## C12H22BN (No. 4)
r2SCAN+rVV10 results
formation energy from the elements: -0.13 eV atom⁻¹

## EuPdIn (No. 189)
DFT (r2SCAN) results
formation energy from the elements: -0.77 eV atom⁻¹

## Hf3MoB4 (No. 6)
DFT (r2SCAN) results
optical absorption per unit volume of a small spherical particle in water between 400 and 700 nm: 12 μm²/μm³
optical absorption per unit volume of a small spherical particle in water between 700 and 1350 nm: 5.4 μm²/μm³

## Rh3CoCu6Al2 (No. 8)
hybrid DFT (HSE06) results
density of states within about 0.4 eV of the Fermi energy: 0.246 states/eV per atom
spin polarization P close to the Fermi level: -7.19 %
maximum local spin moment: 2.497 μ_B

## BN (No. 216), S_{N}–H_{i} complex
hybrid DFT (HSE06) results
remark: S_N–H_i(+2) is lower with its parts further apart
association energy (positive if bound) for (S_{N}–H_{i})^•• from S_{N}^• + H_{i}^•: -1.22 eV

## C14H13AgBF4N5 (P-1)
r2SCAN+rVV10 results
calculated Eg^dir: 2.14 eV

## 4H-SiC (P63mc), Si on C's site next to interstitial O
hybrid DFT (HSE06) results
remark: shallow levels aren't counted
minimum stable charge: -2 e

## Sc2Ni3IrSi4 (P-4m2)
DFT (r2SCAN) results
interband imaginary permittivity ε″ at 0.5 eV: 25
interband imaginary permittivity ε″ at 0.75 eV: 29
interband imaginary permittivity ε″ at 1 eV: 23
interband imaginary permittivity ε″ at 1.25 eV: 21
interband imaginary permittivity ε″ at 1.5 eV: 22
interband imaginary permittivity ε″ at 2 eV: 15

## NbBr5 (No. 2)
revPBE results
remark: it relaxed far from the starting structure
formation energy from the elements: -0.92 eV atom⁻¹
lab value: NbBr5 (phase not stated): formation enthalpy = -134.6 kcal/mol, or -0.9728 eV/atom

## Cd2N2SeS5 (P1)
r2SCAN+D3(BJ) results
volume per atom: 18.7 A^3/atom

## Bi6HfO8(PO4)2 (No. 5), Pb_{Bi}, 4c site at fractional coordinates (0.01, 0, 0.35), growth optimized for forming this defect
r2SCAN with HSE06 band edges results
charge-state +1 formation energy (EF at the VB maximum): 0.86 eV
charge-state 0 formation energy (EF at the VB maximum): 1.57 eV
charge-state -1 formation energy (EF at the VB maximum): 2.41 eV

## YInSe3 (No. 156), neutral V_{In}, supercell of 35 atoms
DFT (LDA) results
remark: doubtful
total spin magnetic moment of the cell: 0.229 μ_B
maximum local spin moment: 0.058 μ_B

## tetragonal Mo2B (No. 140)
DFT (r2SCAN) results
Mo 4d projected DOS at the Fermi level (states/eV per Mo atom): 0.87
B 2p projected DOS at the Fermi level (states/eV per B atom): 0.10

## MoNiB (No. 140), randomly substituted solid solution
DFT (r2SCAN) results
heat of mixing: 130.7 meV/atom
interaction parameter Ω: 0.784 eV per shared site
crystal density: 8.70 g/cc
excess volume relative to Vegard's law: 2.9 %

## Ti6RhZn (No. 200)
DFT (r2SCAN) results
calculated E_gap: 0.00 eV

## BaIrNiAs2 (No. 119), neutral V_{Ni}, supercell of 25 atoms
PBEsol+DMFT results
maximum dynamically screened moment of a d shell in the paramagnetic state: 0.133 μ_B
maximum short-time (τ = 0) d-shell moment: 1.005 μ_B

## Zr5Ir2 (No. 15)
DFT (r2SCAN) results
ħω_p: 1.87 eV
square root of the mean-square Fermi velocity: 2.03 ×10⁵ m/s
product of electrical resistivity ρ and carrier mean free path λ: 31.8 ×10⁻¹⁶ Ω m²
ħω_p,min: 1.32 eV
plasma frequency along the direction where it is highest: 2.28 eV
ρλ along the most favorable axis: 23.1 ×10⁻¹⁶ Ω m²

## ZrAuZn2 (F-43m), 197Au Mössbauer spectrum
DFT (r2SCAN) results
quadrupolar splitting for Au: 0.00 mm/s

## TiTaB2 (No. 11), (101) face
DFT (r2SCAN) results
surface formation energy: 3.55 J/m2

## BaAgCdCl6 (No. 5)
r2SCAN+rVV10 results
electron effective mass along [010]: 6.9 m₀
electron effective mass m* parallel to the reciprocal axis a*: 18 m₀

## Cu5O4F (No. 2)
DFT (r2SCAN) results
formation energy from the elements: -0.85 eV atom⁻¹

## R-3m SrCN2(11-20) on Imma Zn2SnO4(100) [spinel (110)]
r2SCAN+rVV10 results
interfacial work of separation: 1.37 J/m2
shortest nearest-neighbour distance across the interface: 1.90 angstrom
interfacial dipole energy: -0.686 eV

## Ag8Se (I4/mmm)
DFT (r2SCAN) results
bulk modulus B: 95 GPa

## stannite-type Cu2HgSiTe4, Si_{Cu}
r2SCAN+rVV10 with HSE06 band edges results
(3+/+) level relative to the valence band maximum: 0.15 eV
(3+/+) level's depth below the conduction band minimum: 0.69 eV
(+/-) level relative to the valence band maximum: 0.68 eV
(+/-) level's depth below the conduction band minimum: 0.16 eV

## Fe3Ni20B6 (No. 225)
DFT (r2SCAN) results
remark: metallic, and in good metals electrons carry most of the heat
electronic contribution to the thermal conductivity (WF law, PBEsol, 300 K): 35 W/(m·K)
B/G ratio: 2.48
longitudinal wave velocity: 6.67 km/s
vt: 3.42 km/s
average speed of sound: 3.83 km/s
T_Debye: 536 K
amorphous limit of the lattice thermal conductivity: 1.7 W/(m·K)

## Sc2HfTl (No. 123)
DFT (PBEsol) results
bulk modulus B: 79 GPa

## orthorhombic Mn2B
DFT (r2SCAN) results
maximum magnetic moment on an individual atom: 2.55 μ_B
magnetic polarization J: 0.00 T
spin polarization ratio at the Fermi energy (absolute value): 0.00 %
energetic preference for ferromagnetism over the lowest-lying alternative ordering: -316 meV per magnetic atom

## KZnScTe3 (Cmcm)
r2SCAN+rVV10 results
convex hull distance ΔE_hull: 7 meV/atom
energy of cohesion: 3.55 eV atom⁻¹
crystal density: 4.85 g/cc
formation energy with SOC: -1.152 eV atom⁻¹

## Nb2MoIr (No. 123)
DFT (r2SCAN) results
lightness (L*): 84
a* (CIELAB colour): 1
CIELAB b* (+ yellow, − blue): 7
metric chroma C*ab: 7

## sapphire (Al2O3), F_{O}–O_{i} complex
hybrid DFT (HSE06) results
remark: F_O–O_i(0) has rearranged away from the named sites
association energy (positive if bound) for neutral defects: 5.22 eV

## InOBr (No. 59), Zn_{In}
derived from HSE06, and from the study of a defect (r2SCAN+rVV10, against HSE06's band edges, with one trapped carrier's self-interaction removed) results
impurity acceptor level depth, measured from the closest band edge: 1.36 eV

## Cu2Au6In (No. 12)
DFT (r2SCAN) results
modulus of rigidity (G): 20.0 GPa
tensile modulus: 57.1 GPa
lateral contraction ratio ν: 0.43
crystal density: 15.7 g/cc
K: 122 GPa
AU: 7.5